compound & symmetry & functional & result \\
\hline
GdOsIrSi$_{2}$ & I$\bar{4}$m2 & r2SCAN & unit cell volume 167.3 Å³; number of atoms in the cell 10 \\
Ba$_{3}$SrNb$_{2}$O$_{9}$ & P6$_{3}$/m & HSE06 & conventional cell volume 494.1 Å³; number of atoms in the cell 30; volume per atom 16.47 Å³ \\
Hf2TaIrO8 & Cmm2 & r2SCAN & cell volume (24 atoms) 287.3 Å³; volume per atom 11.97 Å³ \\
Cs2K2NiO4 & Cm & PBEsol & conventional cell volume (Z = 2) 368.0 Å³ \\
orthorhombic iron ditelluride & - & AM05 & unit-cell volume 121.6 Å³; number of atoms in the cell 6 \\
AlV$_{4}$Se$_{8}$ & F$\bar{4}$3m & r2SCAN & cell volume 1103 Å³; number of formula units Z 4 \\
Ti$_{2}$VAl & Fm$\bar{3}$m & r2SCAN & unit cell volume (16 atoms) 255.8 Å³ \\
AlB3N2As2 & Cmm2 & HSE06 & conventional cell volume 168.4 Å³; number of atoms in the cell 16; volume per atom 10.52 Å³ \\
CuAg$_{3}$Cl$_{4}$ & P$\bar{4}$3m & PBEsol & cell volume V (8 atoms) 188.9 Å³ \\
Ni$_{2}$Ge (dinickel germanide) & P6$_{3}$/mmc & PBEsol & volume of the conventional unit cell (6 atoms) 68.57 Å³ \\
SrCaPt6Al4 & P6/mmm & r2SCAN & unit-cell volume 215.2 Å³; number of formula units Z 1; volume per atom 17.93 Å³ \\
La$_{4}$YGa$_{5}$ & P4/mmm & r2SCAN+SOC & unit cell volume 259.4 Å³; number of atoms in the cell 10; volume per atom 25.94 Å³ \\
SrCrAs & P63/mmc & r2SCAN & unit cell volume 150.2 Å³; number of formula units Z 2 \\
MnFe$_{4}$Pd$_{2}$Ni$_{3}$ & P4mm & PBE & cell volume V 125.7 Å³; number of formula units Z 1 \\
GaAl3P2As2 & Pmm2 & r2SCAN & unit cell volume 172.8 Å³; number of formula units Z 1; volume per atom 21.60 Å³ \\
Ta4ZrVN6 & P-6 & LDA & volume of the conventional unit cell (12 atoms) 131.3 Å³ \\